Calculated properties

Task: estimate the r²SCAN result for CrNa3O8 (I-42m, no. 121).
Answer: cell volume V (24 atoms) 270.1 Å³